Computed values

formula, space group, method, C_abs/V of a small sphere in water (400–700 nm) [μm²/μm³], C_abs/V of a small sphere in water (700–1350 nm) [μm²/μm³]
ScMgZrIr, F-43m, r2SCAN meta-GGA, 11, 5.4
Hf₃Zn₁₁, "Immm, no. 71", r2SCAN meta-GGA, 16, 5.7